Within r2SCAN+U, GeO$_{6}$SnV (space group P4$_{2}$nm, no. 102) is found to have a G of 127 GPa, a Young's modulus E of 323 GPa, a ν of 0.28, a calculated density of 6.02 g/cm^3, a bulk modulus of elasticity of 237 GPa and a universal anisotropy of 1.0. C$_{3}$H$_{6}$N$_{2}$O$_{4}$ (space group P2$_{1}$/c, no. 14) was studied in r2SCAN+rVV10, where its G equals 7.7 GPa, its Young's modulus E equals 19.6 GPa, its ν equals 0.28, its calculated density equals 1.71 g/cm^3, its bulk modulus of elasticity equals 14.3 GPa and its universal anisotropy equals 2.1. GeIrSc (space group Pnma, no. 62) was studied in r2SCAN meta-GGA, where its G equals 77.8 GPa, its Young's modulus E equals 202 GPa, its ν equals 0.30, its calculated density equals 10.3 g/cm^3, its bulk modulus of elasticity equals 163 GPa and its universal anisotropy equals 0.26. HfIr$_{4}$Zn$_{2}$Zr (space group P4/mmm, no. 123) was studied in r2SCAN meta-GGA, where its G equals 92.2 GPa, its Young's modulus E equals 243 GPa, its ν equals 0.32, its calculated density equals 15.6 g/cm^3, its bulk modulus of elasticity equals 225 GPa and its universal anisotropy equals 0.57. CaBe2Ge2-type As$_{2}$CeNi$_{2}$ was studied in r2SCAN meta-GGA, where its G equals 52 GPa. Al$_{2}$O$_{6}$Sr$_{3}$ (space group C2/c, no. 15) was studied in r2SCAN meta-GGA, where its G equals 51 GPa and its Young's modulus E equals 119 GPa. MgN$_{6}$Zr$_{5}$ (space group C2/m, no. 12) was studied in DFT (PBEsol), where its G equals 165 GPa and its Young's modulus E equals 406 GPa. AsCoO$_{6}$V (space group P$\bar{3}$1c, no. 163) was studied in r2SCAN+U, where its G equals 70.7 GPa, its Young's modulus E equals 185 GPa, its ν equals 0.31, its calculated density equals 5.17 g/cm^3, its bulk modulus of elasticity equals 148 GPa and its universal anisotropy equals 0.55. Bi$_{2}$Ge$_{3}$Te$_{6}$ (space group R$\bar{3}$m, no. 166) was studied in r2SCAN+rVV10, where its G equals 26.0 GPa, its Young's modulus E equals 63.3 GPa, its ν equals 0.22, its calculated density equals 7.01 g/cm^3, its bulk modulus of elasticity equals 36.0 GPa and its universal anisotropy equals 1.1. In experiments on it, the density is 7.15 g/cm³ (hexagonal). Within r2SCAN meta-GGA, Cu$_{3}$Y$_{2}$ (space group Cmcm, no. 63) is found to have a G of 18.1 GPa, a Young's modulus E of 50.4 GPa, a ν of 0.39, a calculated density of 6.24 g/cm^3, a bulk modulus of elasticity of 75.6 GPa and a universal anisotropy of 0.23. Within r2SCAN meta-GGA, CrFe$_{3}$Ta$_{2}$ (space group R$\bar{3}$m, no. 166) is found to have a G of 102 GPa, a Young's modulus E of 261 GPa, a ν of 0.28, a calculated density of 12 g/cm^3, a bulk modulus of elasticity of 199 GPa and a universal anisotropy of 0.16. CoGeMgRu (space group F$\bar{4}$3m, no. 216) was studied in r2SCAN meta-GGA, where its G equals 87.5 GPa, its Young's modulus E equals 221 GPa, its ν equals 0.26, its calculated density equals 8.14 g/cm^3, its bulk modulus of elasticity equals 154 GPa and its universal anisotropy equals 0.03.